Compound; Symmetry; Case; Method; Splitting of the conduction edge between the spins by G0W0 from r2SCAN+U with spin-orbit coupling [eV]; Margin from the conduction edge up to the lowest empty d level by G0W0 from r2SCAN+U with spin-orbit coupling [eV]
Ti2VO5; C2/c, no. 15; start: r²SCAN+U; spin-polarised G0W0 from r²SCAN+U (with PBEsol+U's spin-orbit coupling added); 0.00; 0.00